Calculated properties

DFT (r2SCAN) predicts that stannite-type CuZn2InS4 has a mean Cu on-site force constant of 60 N/m, a mean Zn on-site force constant of 105 N/m, a mean In on-site force constant of 164 N/m and a mean S on-site force constant of 151 N/m.
DFT (r2SCAN) predicts that breathing pyrochlore CuGaCr4S8 has a mean Cu on-site force constant of 71 N/m, a mean Ga on-site force constant of 167 N/m, a mean Cr on-site force constant of 197 N/m and a mean S on-site force constant of 162 N/m.